Calculated properties

With PBEsol, we obtain for LuGaAl2S6 (R3m) a unit cell volume (hexagonal axes) of 629.0 Å³ and a number of atoms in the cell of 30. Calculations on rhombohedral Nb2IrCo3 (R-3m, rhombohedral) with PET-OMat-S (machine-learned potential) yield a unit cell volume (hexagonal axes) of 244.4 Å³ and a number of formula units Z of 3. With r2SCAN, we obtain for orthorhombic WSO2 (Cmmm, orthorhombic) a unit cell volume (24 atoms) of 440.5 Å³. With r2SCAN, we obtain for Mn2CuGa (I4/mmm) a unit cell volume (8 atoms) of 109.4 Å³. Calculations on tetragonal Ca7Co8N8 (P-4m2, tetragonal) with r2SCAN yield a unit cell volume of 352.1 Å³ and a number of formula units Z of 1. With r²SCAN+rVV10, we obtain for orthorhombic Sr2CaP2 (Cmc21, orthorhombic) a unit cell volume of 594.0 Å³, a number of atoms in the cell of 20 and a volume per atom of 29.70 Å³. With HSE06, we obtain for TiNb2TaC4 (Pmm2) a unit cell volume of 86.28 Å³, a number of formula units Z of 1 and a volume per atom of 10.78 Å³. With PET-MAD-S 1.6 (machine-learned potential), we obtain for HfTa2Si6 (C222) a unit cell volume of 266.2 Å³, a number of formula units Z of 2 and a volume per atom of 14.79 Å³. Calculations on orthorhombic ordered Hf0.25Ti0.75Ir (Imm2, orthorhombic) with PET-OMat-S (machine-learned potential) yield a unit cell volume (16 atoms) of 251.8 Å³. Calculations on CaMg3La2 (P4/mmm) with PBEsol yield a unit cell volume of 180.1 Å³ and a number of formula units Z of 1. With PET-OMat-S (machine-learned potential), we obtain for Cu2Sn2As2PSb (P1) a unit cell volume of 200.6 Å³ and a number of formula units Z of 1. Calculations on La3Zn3HfTaO12 (Ia-3) with r2SCAN yield a unit cell volume of 2158 Å³ and a number of atoms in the cell of 160. With r²SCAN+rVV10, we obtain for monoclinic InBr2F (C2/m, monoclinic) a unit cell volume (Z = 4) of 450.1 Å³ and a volume per atom of 28.13 Å³. With r²SCAN+rVV10, we obtain for rhombohedral Sn4SF6 (R3, rhombohedral) a unit cell volume (hexagonal axes, 33 atoms) of 621.4 Å³. With r2SCAN, we obtain for triclinic Cs18Cu5O6Te6 (P1, triclinic) a unit cell volume of 1438 Å³, a number of formula units Z of 1 and a volume per atom of 41.10 Å³. With r²SCAN+rVV10, we obtain for cubic Na6InBr8 (Fm-3m, cubic) a unit cell volume (60 atoms) of 1640 Å³.